AlN [Pa-3]
functional: MACE-MPA-0 (machine-learned potential)
unit-cell volume (16 atoms): 161.7 Å³

PdCa3Br4 [P-3m1]
functional: r²SCAN+rVV10
unit-cell volume: 241.1 Å³
number of atoms in the cell: 8

VNbMnO6 [P1]
functional: SevenNet-l3i5 (machine-learned potential)
unit-cell volume: 134.0 Å³
number of atoms in the cell: 9
volume per atom: 14.89 Å³

ZnPd3O6 [Cmmm]
functional: PET-OMat-S (machine-learned potential)
unit-cell volume (Z = 2): 226.6 Å³